With r²SCAN, we obtain for Cu₃IrLa₆O₁₆Sr₂ (C2/m) a net moment of 2.00 μB/formula unit.
With LAK, we obtain for MgPRb (P4/nmm) a net moment of 0.00 μB/formula unit.
Calculations on In₂S₅Te (P1̄) with r2SCAN+rVV10 yield a net moment of 0.00 μB/formula unit.
With r²SCAN, we obtain for Mn₄N (Pm3̄m) a net moment of 14.01 μB/formula unit.